At the r²SCAN+rVV10 level, the (001) surface of CaSb2F8 (space group C2/m) (ending in Sb over F) shows a cleavage energy E$_{cl}$ of 24.4 meV Å⁻² and a direction-averaged surface stress (tensile positive) of 0.0 N/m.